Task: estimate the optB88-vdW result for CdI2-type tin diselenide.
Answer: cell volume V (Z = 1) 82.03 Å³

Task: estimate the r2SCAN+rVV10 result for pentlandite nonacobalt octasulfide.
Answer: unit cell volume 906.4 Å³ and number of formula units Z 4

Q: What does rVV10 give for fcc copper?
A: The volume of the unit cell is 48.81 Å³ and the number of atoms in the cell is 4.

Task: estimate the r²SCAN result for YSiGe (space group No. 194).
Answer: cell volume 122.3 Å³ and number of atoms in the cell 6

Q: What does PET-OMat-S (machine-learned potential) give for HfTiSi (space group No. 216)?
A: The unit cell volume (12 atoms) is 248.4 Å³.

Q: What does r²SCAN give for MgZnSe2 (space group P-4m2)?
A: The cell volume is 97.72 Å³ and the number of formula units Z is 1.

Q: What does SevenNet-l3i5 (machine-learned potential) give for Ta2NbWMo2 (space group No. 35)?
A: The conventional cell volume is 204.3 Å³, the number of atoms in the cell is 12 and the volume per atom is 17.02 Å³.

Q: What does r²SCAN give for La4In3Sn (space group No. 25)?
A: The volume of the conventional unit cell is 264.1 Å³, the number of formula units Z is 1 and the volume per atom is 33.01 Å³.

Q: What does r²SCAN give for AuInHfO5 (space group No. 15)?
A: The unit-cell volume (Z = 8) is 867.2 Å³ and the volume per atom is 13.55 Å³.

Task: estimate the GGA-PBE result for Li6CoAl3 (space group P4/mmm).
Answer: unit cell volume (10 atoms) 162.4 Å³

Task: estimate the r2SCAN+rVV10 result for CdIn4P4S (space group No. 160).
Answer: unit cell volume (hexagonal axes, Z = 3) 762.9 Å³ and volume per atom 25.43 Å³

Task: estimate the r²SCAN result for NbOsSb (space group No. 62).
Answer: volume of the conventional unit cell 217.4 Å³ and number of formula units Z 4

Task: estimate the LDA result for Sn4SeS3 (space group Pm-3m).
Answer: unit cell volume 189.4 Å³ and number of formula units Z 1

Task: estimate the HSE result for HfNb3Ru2N6 (space group No. 156).
Answer: volume of the unit cell 128.8 Å³ and number of atoms in the cell 12

Q: What does LDA give for cubic perovskite potassium niobate?
A: The volume of the unit cell (5 atoms) is 61.82 Å³.

Q: What does PET-OMat-S+D3(BJ) (machine-learned potential) give for C6H6In2F2O4 (space group No. 2)?
A: The volume of the unit cell (Z = 1) is 220.8 Å³ and the volume per atom is 11.04 Å³.